Computed values

| formula | space group | case | functional | average frequency-normalised phonon broadening at 300 K at the r2SCAN+U level [%] |
|---|---|---|---|---|
| La4MgMo2O12 | C2/m, monoclinic | temperature: 300 | Boltzmann equation in r2SCAN+U | 10.5 |